Simulation summary

MnCu14Si [Amm2] was studied in r2SCAN, where its energy above hull (E<sub>hull</sub>) equals 32 meV atom⁻¹, its cohesive energy (E<sub>coh</sub>) equals 3.92 eV atom⁻¹, its N(E<sub>F</sub>) equals 0.32 per eV per atom, its Sommerfeld parameter γ from the bare DOS at E<sub>F</sub> equals 11.8 mJ/(mol K²) and its ρ equals 8.65 g/cm3.
Within r²SCAN+U+rVV10, α-CoC<sub>2</sub>O<sub>4</sub>·2H<sub>2</sub>O is found to have a vibrational entropy at 50 K of 13 J/(mol K), a vibrational entropy at 100 K of 44 J/(mol K), a vibrational entropy at 200 K of 113 J/(mol K), a vibrational entropy at 298 K of 173 J/(mol K), a vibrational entropy at 600 K of 315 J/(mol K) and a vibrational entropy at 1000 K of 443 J/(mol K).